Calculated properties

| compound | space group | theory | result |
|---|---|---|---|
| sodium mercury manganese chloride NaHg$_2$MnCl$_8$ | P$\bar{1}$ | r²SCAN+U+rVV10 | sizes of spin moments (with spin-orbit coupling, Mn) 3.76 μB; net spin moment (with spin-orbit coupling) 4.00 μB per formula unit |
| rubidium lithium protactinium sulfide RbLiPaS$_3$ | P2$_1$/m | r²SCAN+rVV10 | sizes of spin moments (with spin-orbit coupling, Pa) 0.81 μB |
| thallium silver iron iodide TlAgFe$_2$I$_8$ | C2/m | r²SCAN+U+rVV10 | sizes of spin moments (with spin-orbit coupling, Fe) 3.78 μB |
| cobalt iridium oxide CoIrO$_4$ | Cmmm | r²SCAN+U | sizes of spin moments (with spin-orbit coupling, Co) 2.47 μB; sizes of spin moments (with spin-orbit coupling, Ir) 0.30 μB; net spin moment (with spin-orbit coupling) 2.06 μB per formula unit |